Simulation summary

compound & symmetry & functional & remark & total spin moment per formula unit [μB] \\
\hline
Er$_{5}$Os$_{3}$Ag$_{2}$ & P4/mmm, no. 123 & r2SCAN meta-GGA & 4f moments left out & 0.00 \\
Ga$_{27}$As$_{26}$N & P1, no. 1 & r2SCAN meta-GGA & - & 0.00 \\
Mg$_{2}$AuAl$_{3}$ & R$\bar{3}$m, no. 166 & r2SCAN meta-GGA & - & 0.00 \\
Ca$_{2}$Si$_{2}$Br & R$\bar{3}$m, no. 166 & r2SCAN+rVV10 & - & 0.00 \\
CsNaS & P2$_{1}$3, no. 198 & r2SCAN meta-GGA & - & 0.00 \\
corundum-type Mg$_{4}$Nb$_{2}$O$_{9}$ & - & r2SCAN+rVV10 & - & 0.00 \\
Ce3Al & P63/mmc & r2SCAN meta-GGA & the magnetic order is undecided & 0.00 \\
LaV$_{4}$Ag$_{3}$O$_{12}$ & C2/m, no. 12 & PBE+U & - & 0.16 \\
Fe4Ni5 & I4/mmm & MS0 & - & 15.12 \\
Li3Cr2Zn3 & P4mm & DFT (PBEsol) & another spin order may be lower & 7.62 \\
Zr$_{6}$Co$_{2}$Ag & Immm, no. 71 & r2SCAN meta-GGA & - & 0.00 \\
Sr$_{3}$CoO$_{4}$Cl & P4mm, no. 99 & r2SCAN+U & - & 0.00 \\
VSe$_{2}$ & P$\bar{6}$m2, no. 187 & rVV10 & other calculations of this phase find no net moment & 0.92 \\
WReSe$_{3}$Te & P3m1, no. 156 & DFT (PBEsol) & - & 0.33 \\
K$_{3}$Sb$_{2}$I$_{7}$Br$_{2}$ & C2, no. 5 & r2SCAN meta-GGA & - & 0.00 \\
Pt2Co3Ni2Al7 & P2/m & PBEsol+SOC & another spin order may be lower & 1.63 \\
RbKOsCl6 & P312 & r2SCAN+rVV10 & - & 0.00 \\
SbAsS$_{3}$ & Pnma, no. 62 & HSE06+D3 & - & 0.00 \\
Sb5Se & Cm & r2SCAN meta-GGA & - & 0.00 \\
Fe$_{5}$Co & P2/m, no. 10 & PBEsol+SOC & - & 13.94 \\
MnAu$_{4}$CuGa$_{2}$ & P4/mmm, no. 123 & SCAN & not the ground state & 4.06 \\
Zr$_{6}$SiB$_{11}$ & P$\bar{6}$2m, no. 189 & r2SCAN meta-GGA & - & 0.00 \\
Cu$_{3}$MoO$_{3}$ & Pmm2, no. 25 & r2SCAN meta-GGA & - & 0.00 \\
Rb2TeS2 & Pmmn & r2SCAN+rVV10 & - & 0.00 \\
Heusler Ni2MnGe & Fm-3m & r2SCAN meta-GGA & - & 4.32 \\
NaLiAl$_{2}$Te$_{4}$ & I$\bar{4}$, no. 82 & r2SCAN+rVV10 & - & 0.00 \\
ZrMoTiTe$_{6}$ & R3, no. 146 & vdW-DF-cx & another spin order may be lower & 1.12 \\
NpPt & Cmcm & DFT-LDA & other calculations of this phase find no net moment & 3.79 \\
α-quartz GeO$_{2}$ & P3$_{1}$21, no. 152 & HSE06 hybrid DFT & - & 0.00 \\
NaCu4Te3 & R3m & r2SCAN meta-GGA & - & 0.00 \\
Ca2PdIn & Fm-3m & DFT (PBE) & - & 0.00 \\
Fe$_{2}$P & P$\bar{6}$2m, no. 189 & vdW-DF3-opt2 & in its own antiferromagnetic order & 0.00 \\